First-principles data

crystal & space group & case & functional & highest power factor normalised by the relaxation time at 300 K [×10¹⁰ W/(m K² s)] & highest power factor normalised by the relaxation time at 600 K [×10¹⁰ W/(m K² s)] & highest power factor normalised by the relaxation time at 900 K [×10¹⁰ W/(m K² s)] \\
\hline
boron nitride & Fmm2 & n-type carriers & r2SCAN + SOC & 5.4 & 15 & 29 \\